Calculated properties

We ran r2SCAN on EuGeP2 in #156 (remark: another spin order may be lower) and found that its total spin moment is 6.82 μB/formula unit.
We ran r²SCAN+rVV10 on ZnHf4N2 in #63 and found that its total magnetic moment per formula unit is 0.00 μB.
When GeSe2 in #137 is calculated with r²SCAN+rVV10, the total magnetic moment per formula unit is 0.00 μ_B.
We ran r²SCAN+rVV10 on ScSbSe3 in #62 and found that its net magnetic moment is 0.00 μB per formula unit.
When Sr3Au2 in R-3 is calculated with r²SCAN+rVV10, the net moment per formula unit is 0.00 μB.
When ZnGeAsP in #24 is calculated with HSE06+D3, the net moment per formula unit is 0.00 μB.
When HfRaN2 in #129 is calculated with r²SCAN+rVV10, the total spin moment is 0.00 μB per formula unit.
We ran r²SCAN+rVV10 on AlGaCu2Te4 in #82 and found that its total spin moment is 0.00 μB/formula unit.
We ran HSE06 on Zn4SiO6 in I-4 and found that its total magnetic moment per formula unit is 0.00 μ_B.
When Tc4TaTi4 in #107 is calculated with LDA, the total magnetic moment is 0.00 μB per formula unit.
We ran r2SCAN on ZrB in #62 and found that its net magnetisation is 0.00 μB per formula unit.
We ran HSE06 on Al3Gd2LaF18 in #71 (remark: another spin order may be lower) and found that its magnetic moment per formula unit is 14.00 μB.
We ran r2SCAN on Zn3Ti3N in #227 (remark: the magnetic order is undecided) and found that its total spin moment is 0.00 μB/formula unit.
When Bi12YO20 in #197 is calculated with r2SCAN, the magnetic moment per formula unit is 0.00 μB.
We ran r2SCAN on FeMnBaP2 in #119 (remark: doubtful: the cells may be in different spin or electronic states, so their differences needn't come from the stated change) and found that its magnetic moment per formula unit is 0.99 μB.
We ran r2SCAN on PuKRb2F6 in #12 and found that its net magnetic moment is 5.0 μB/formula unit.
When Ni3V2Si in #166 is calculated with r2SCAN, the total spin moment is 0.00 μB/formula unit.
We ran rMS-RPBEl on MnMo3Ga4 in P4/mmm (remark: not the ground state) and found that its net moment per formula unit is 3.69 μB.
When Cu3LiCs2F12 in #166 is calculated with HSE06, the total magnetic moment is 0.00 μB per formula unit.
When Ag8LuLa7O16 in #166 is calculated with B3LYP, the magnetic moment is 0.00 μB per formula unit.
When SnZn2GeN4 in #31 is calculated with r2SCAN, the total magnetic moment per formula unit is 0.00 μ_B.
When In2MoO5 in C2/c is calculated with r²SCAN+U, the total magnetic moment per formula unit is 0.4 μ_B.
When LiBrF4 in P4/nmm is calculated with r²SCAN+rVV10, the total magnetic moment is 0.00 μB per formula unit.
We ran HSE12s on Zn2AuMn in #119 and found that its total spin moment per formula unit is 4.44 μB.
We ran r2SCAN on FeCaN2 in #14 and found that its magnetic moment is 0.00 μB per formula unit.
We ran r2SCAN on Ir2LaP in #129 and found that its total spin moment is 0.00 μB per formula unit.
We ran r²SCAN+rVV10 on NbBiSb2Te6 in #149 and found that its total magnetic moment is 0.00 μB per formula unit.
When CrGaSe3 in #62 is calculated with r2SCAN, the net magnetic moment is 0.00 μB/formula unit.
We ran r²SCAN+rVV10 on RbSbO3 in #201 and found that its magnetic moment per formula unit is 0.00 μB.
When Cs4SCl2 in I41/amd is calculated with r²SCAN+rVV10, the total spin moment is 0.00 μB per formula unit.
We ran r²SCAN+rVV10 on W2TaCuS6 in #193 and found that its net moment per formula unit is 0.00 μB.
When BiAlZnTe in #160 is calculated with r²SCAN+rVV10, the magnetic moment is 0.00 μB per formula unit.